DFT results

TlGaAl2As4 [P-421m, no. 113]
functional: HSE
calculated band gap: 0.96 eV

NaNbS2 [P-6m2]
functional: LAK
calculated band gap: 0.76 eV